{"compound": "Au2CuCa2", "space_group": "Immm", "method": "r²SCAN", "permittivity at 633 nm (ε1)": -12, "permittivity at 633 nm (ε2)": 6.4}
{"compound": "Al3InHf12", "space_group": "P4/mmm", "method": "r²SCAN", "permittivity at 633 nm (ε1)": 0.63, "permittivity at 633 nm (ε2)": 30}
{"compound": "Au2Rb5Te", "space_group": "I4/mcm", "method": "r²SCAN", "permittivity at 633 nm (ε1)": 3.5, "permittivity at 633 nm (ε2)": 0.49}
{"compound": "GaCaN", "space_group": "P4/nmm", "method": "r²SCAN", "permittivity at 633 nm (ε1)": 1.6, "permittivity at 633 nm (ε2)": 4.1}
{"compound": "AlNi6B2", "space_group": "Immm", "method": "r²SCAN", "permittivity at 633 nm (ε1)": -5.5, "permittivity at 633 nm (ε2)": 22}
{"compound": "Zn7Cu3", "space_group": "C2/m", "method": "r²SCAN", "permittivity at 633 nm (ε1)": -19, "permittivity at 633 nm (ε2)": 23}
{"compound": "Ga3CuRh4", "space_group": "R-3m", "method": "r²SCAN", "permittivity at 633 nm (ε1)": 1.3, "permittivity at 633 nm (ε2)": 17}
{"compound": "BaY2Pt9", "space_group": "R-3m", "method": "r²SCAN", "permittivity at 633 nm (ε1)": -4.8, "permittivity at 633 nm (ε2)": 26}
{"compound": "Hf2Pd6Au", "space_group": "C2/m", "method": "r²SCAN", "permittivity at 633 nm (ε1)": 6.5, "permittivity at 633 nm (ε2)": 20}
{"compound": "PdNi3La2Sb4", "space_group": "P-4m2", "method": "r²SCAN", "permittivity at 633 nm (ε1)": 0.88, "permittivity at 633 nm (ε2)": 17}
{"compound": "Sr3AgN", "space_group": "Pm-3m", "method": "r2SCAN+rVV10", "permittivity at 633 nm (ε1)": 2.2, "permittivity at 633 nm (ε2)": 3.6}
{"compound": "Rh6FeCr", "space_group": "P4/mmm", "method": "r²SCAN", "permittivity at 633 nm (ε1)": -23, "permittivity at 633 nm (ε2)": 37}
{"compound": "Cu3Y4O4S4", "space_group": "I-42m", "method": "r²SCAN", "permittivity at 633 nm (ε1)": 5.4, "permittivity at 633 nm (ε2)": 2.2}
{"compound": "ZnCaBa", "space_group": "I4mm", "method": "r²SCAN", "permittivity at 633 nm (ε1)": -8.0, "permittivity at 633 nm (ε2)": 13}
{"compound": "Ir2MgSc2", "space_group": "Immm", "method": "r²SCAN", "permittivity at 633 nm (ε1)": 4.0, "permittivity at 633 nm (ε2)": 17}
{"compound": "Mg3CuGa2", "space_group": "Ibam", "method": "r²SCAN", "permittivity at 633 nm (ε1)": -7.7, "permittivity at 633 nm (ε2)": 34}
{"compound": "Sr2Cu2Si", "space_group": "C2/c", "method": "r²SCAN", "permittivity at 633 nm (ε1)": -3.5, "permittivity at 633 nm (ε2)": 14}
{"compound": "Ga7Ag5Ca", "space_group": "Imm2", "method": "r²SCAN", "permittivity at 633 nm (ε1)": -18, "permittivity at 633 nm (ε2)": 25}
{"compound": "Mg8CuAu2", "space_group": "C2/m", "method": "r²SCAN", "permittivity at 633 nm (ε1)": -25, "permittivity at 633 nm (ε2)": 18}
{"compound": "Ti3C2", "space_group": "C2/m", "method": "r²SCAN", "permittivity at 633 nm (ε1)": 3.3, "permittivity at 633 nm (ε2)": 16}
{"compound": "Au3Pd9La", "space_group": "C2/m", "method": "r²SCAN", "permittivity at 633 nm (ε1)": -2.5, "permittivity at 633 nm (ε2)": 21}
{"compound": "ZnCa2Ba", "space_group": "P4mm", "method": "r²SCAN", "permittivity at 633 nm (ε1)": -8.6, "permittivity at 633 nm (ε2)": 8.0}
{"compound": "AuTlSe", "space_group": "Imma", "method": "r2SCAN+rVV10", "permittivity at 633 nm (ε1)": 16, "permittivity at 633 nm (ε2)": 8.8}
{"compound": "CrFeAs", "space_group": "F-43m", "method": "r²SCAN", "permittivity at 633 nm (ε1)": 8.4, "permittivity at 633 nm (ε2)": 19}
{"compound": "Zn6RuMg", "space_group": "C2/m", "method": "r²SCAN", "permittivity at 633 nm (ε1)": 10, "permittivity at 633 nm (ε2)": 29}
{"compound": "VSc3O", "space_group": "P4/mmm", "method": "r²SCAN", "permittivity at 633 nm (ε1)": 3.4, "permittivity at 633 nm (ε2)": 15}
{"compound": "Zr2Ru", "space_group": "P4/mmm", "method": "r²SCAN", "permittivity at 633 nm (ε1)": -1.2, "permittivity at 633 nm (ε2)": 24}
{"compound": "RuNi2Sc5", "space_group": "I4/mcm", "method": "r²SCAN", "permittivity at 633 nm (ε1)": 2.6, "permittivity at 633 nm (ε2)": 22}
{"compound": "NiIr2Ga3", "space_group": "P4/mmm", "method": "r²SCAN", "permittivity at 633 nm (ε1)": -2.1, "permittivity at 633 nm (ε2)": 15}
{"compound": "CuNiTe2", "space_group": "P-4m2", "method": "r2SCAN+rVV10", "permittivity at 633 nm (ε1)": -6.0, "permittivity at 633 nm (ε2)": 5.5}
{"compound": "AuAg2", "space_group": "C2/m", "method": "r²SCAN", "permittivity at 633 nm (ε1)": -16, "permittivity at 633 nm (ε2)": 3.8}
{"compound": "beta-V2N", "method": "r²SCAN", "permittivity at 633 nm (ε1)": 4.2, "permittivity at 633 nm (ε2)": 31}